DFT results

## CaPb₂(BO₃)₂ (space group C2/m)
r2SCAN meta-GGA results
electron density-of-states effective mass: 0.51 m_0
CB effective density of states at 300 K: 9.1e+18 cm^-3
splitting between the lowest and second-lowest conduction bands: 1.50 eV
effective mass (holes): 1.6 m_0
effective hole mass for density of states calculations: 7.2 m_0
valence-band effective DOS at 300 K: 4.9e+20 cm^-3

## Ca₂YbSbBr₃ (space group P4/mmm)
r2SCAN+rVV10 results
electron density-of-states effective mass: 0.83 m_0
CB effective density of states at 300 K: 1.9e+19 cm^-3
splitting between the lowest and second-lowest conduction bands: 0.00 eV
effective mass (holes): 26 m_0
effective hole mass for density of states calculations: 19 m_0
valence-band effective DOS at 300 K: 2.1e+21 cm^-3

## Li2Nb(PO4)2 (space group Pnnm)
r2SCAN meta-GGA results
electron density-of-states effective mass: 3.0 m_0
CB effective density of states at 300 K: 1.3e+20 cm^-3
CB1–CB2 separation within the CBM spin channel: 0.05 eV
effective mass (holes): 15 m_0
effective hole mass for density of states calculations: 17 m_0
valence-band effective DOS at 300 K: 1.7e+21 cm^-3

## Na₅Li₃Ti₅O₁₄ (space group P1)
r2SCAN meta-GGA results
electron density-of-states effective mass: 8.6 m_0
CB effective density of states at 300 K: 6.3e+20 cm^-3
splitting between the lowest and second-lowest conduction bands: 0.01 eV
effective mass (holes): 4.0 m_0
effective hole mass for density of states calculations: 6.4 m_0
valence-band effective DOS at 300 K: 4.1e+20 cm^-3

## Li₃AlSiO₅ (space group Pna2₁)
r2SCAN meta-GGA results
electron density-of-states effective mass: 0.54 m_0
CB effective density of states at 300 K: 1e+19 cm^-3
splitting between the lowest and second-lowest conduction bands: 0.38 eV
effective mass (holes): 7.6 m_0
effective hole mass for density of states calculations: 11 m_0
valence-band effective DOS at 300 K: 9.5e+20 cm^-3

## BaTeSe₃ (space group P2₁/m)
r2SCAN+rVV10 results
electron density-of-states effective mass: 0.43 m_0
CB effective density of states at 300 K: 7e+18 cm^-3
splitting between the lowest and second-lowest conduction bands: 0.40 eV
effective mass (holes): 0.67 m_0
effective hole mass for density of states calculations: 1.3 m_0
valence-band effective DOS at 300 K: 3.9e+19 cm^-3

## AcMnTeO6 (space group Cc)
r2SCAN+U results
electron density-of-states effective mass: 4.4 m_0
CB effective density of states at 300 K: 2.3e+20 cm^-3
CB1–CB2 separation within the CBM spin channel: 0.05 eV
separation between E_c↑ and E_c↓: 0.85 eV
effective mass (holes): 5.9 m_0
effective hole mass for density of states calculations: 3.7 m_0

## RbPdScCl₆ (space group P312)
r2SCAN+rVV10 results
electron density-of-states effective mass: 7.5 m_0
CB effective density of states at 300 K: 5.1e+20 cm^-3
CB1–CB2 separation within the CBM spin channel: 0.00 eV
separation between E_c↑ and E_c↓: 1.72 eV
effective mass (holes): 12 m_0
effective hole mass for density of states calculations: 10 m_0

## C₆H₄N₃Cl (space group P1̄)
r2SCAN+rVV10 results
electron density-of-states effective mass: 7.3 m_0
CB effective density of states at 300 K: 4.9e+20 cm^-3
splitting between the lowest and second-lowest conduction bands: 0.16 eV
effective mass (holes): 4.5 m_0
effective hole mass for density of states calculations: 6.8 m_0
valence-band effective DOS at 300 K: 4.4e+20 cm^-3

## Bi₂(SO₄)₃ (space group P2₁/c)
r2SCAN meta-GGA results
electron density-of-states effective mass: 2.2 m_0
CB effective density of states at 300 K: 8.1e+19 cm^-3
splitting between the lowest and second-lowest conduction bands: 0.01 eV
effective mass (holes): 5.0 m_0
effective hole mass for density of states calculations: 4.6 m_0
valence-band effective DOS at 300 K: 2.5e+20 cm^-3

## Co₂O(AsO₄) (space group Pnnm)
r2SCAN+U results
electron density-of-states effective mass: 3.4 m_0
CB effective density of states at 300 K: 1.6e+20 cm^-3
CB1–CB2 separation within the CBM spin channel: 0.31 eV
effective mass (holes): 1.2 m_0
effective hole mass for density of states calculations: 3.1 m_0
valence-band effective DOS at 300 K: 1.4e+20 cm^-3

## CaAu₂Br₈ (space group I422)
r2SCAN+rVV10 results
electron density-of-states effective mass: 1.1 m_0
CB effective density of states at 300 K: 2.9e+19 cm^-3
splitting between the lowest and second-lowest conduction bands: 0.84 eV
effective mass (holes): 2.4 m_0
effective hole mass for density of states calculations: 5.1 m_0
valence-band effective DOS at 300 K: 2.8e+20 cm^-3

## cubic perovskite BaCeO₃
r2SCAN meta-GGA results
electron density-of-states effective mass: 47 m_0
CB effective density of states at 300 K: 8.1e+21 cm^-3
splitting between the lowest and second-lowest conduction bands: 0.15 eV
effective mass (holes): 1.0 m_0
effective hole mass for density of states calculations: 4.5 m_0
valence-band effective DOS at 300 K: 2.4e+20 cm^-3

## Lu₁₅YO₂₄ (space group C2)
r2SCAN meta-GGA results
electron density-of-states effective mass: 0.45 m_0
CB effective density of states at 300 K: 7.6e+18 cm^-3
splitting between the lowest and second-lowest conduction bands: 0.89 eV
effective mass (holes): 3.9 m_0
effective hole mass for density of states calculations: 4.7 m_0
valence-band effective DOS at 300 K: 2.5e+20 cm^-3

## C10H10Cl2CuN2 (space group P21/c)
r2SCAN+rVV10 results
electron density-of-states effective mass: 15 m_0
CB effective density of states at 300 K: 1.4e+21 cm^-3
CB1–CB2 separation within the CBM spin channel: 0.00 eV
effective mass (holes): 15 m_0
effective hole mass for density of states calculations: 8.4 m_0
valence-band effective DOS at 300 K: 6.1e+20 cm^-3

## SrGdAl₃O₇ (space group Cmm2)
r2SCAN meta-GGA results
electron density-of-states effective mass: 36 m_0
CB effective density of states at 300 K: 5.3e+21 cm^-3
CB1–CB2 separation within the CBM spin channel: 0.00 eV
effective mass (holes): 7.0 m_0
effective hole mass for density of states calculations: 8.1 m_0
valence-band effective DOS at 300 K: 5.8e+20 cm^-3